DFT results

Q: What does r²SCAN give for Mg6Rh [Cmcm]?
A: The unit cell volume is 568.4 Å³ and the number of atoms in the cell is 28.

Q: What does r²SCAN give for Mn13Fe3 [Amm2]?
A: The unit cell volume is 431.4 Å³ and the number of atoms in the cell is 32.

Task: estimate the GGA-PBEsol result for RuNiSi4 [R-3m, #166].
Answer: conventional cell volume (hexagonal axes) 250.3 Å³ and number of atoms in the cell 18

Q: What does MACE-MPA-0 (machine-learned potential) give for Co7Ge [Fm-3m]?
A: The volume of the unit cell is 356.3 Å³ and the number of atoms in the cell is 32.

Task: estimate the r²SCAN result for CoNi4Cu [P4/mmm].
Answer: unit-cell volume (6 atoms) 63.96 Å³ and volume per atom 10.66 Å³

Q: What does r²SCAN give for ErMnIr4 [F-43m] (remark: not the ground state)?
A: The volume of the conventional unit cell is 405.7 Å³ and the number of formula units Z is 4.

Task: estimate the PET-MAD-S 1.6 (machine-learned potential) result for double perovskite MgLa2TiO6.
Answer: unit cell volume 242.7 Å³ and number of formula units Z 2

Task: estimate the r2SCAN+rVV10 result for Sn2SSe [Pmn21].
Answer: unit cell volume 207.9 Å³ and number of atoms in the cell 8

Q: What does AM05 give for LaZr [Pm-3m, #221]?
A: The unit cell volume is 53.54 Å³ and the number of formula units Z is 1.

Task: estimate the GGA-PBEsol result for Sc2AlN3 [Immm, #71].
Answer: conventional cell volume 123.9 Å³ and number of atoms in the cell 12

Task: estimate the r2SCAN+rVV10 result for Cs2BaSrSb2 [P4/nmm].
Answer: unit cell volume 590.5 Å³ and number of atoms in the cell 12

Task: estimate the r²SCAN result for CuSc3O6 [Ibca, #73].
Answer: cell volume V 916.8 Å³ and number of atoms in the cell 80